First-principles data

- iron(IV) chloride (FeCl4) (space group P2/m): r2SCAN+rVV10 density 2.91 g/cm³, energy relative to competing phases 134 meV/atom, E_coh per atom 2.86 eV/atom
- TiWRu2P2 (titanium tungsten ruthenium phosphide) (space group P21/m): DFT (r2SCAN) density 10.13 g/cm³, E_coh per atom 6.08 eV/atom, electronic density of states at the Fermi level N(E_F) 0.453 per eV per atom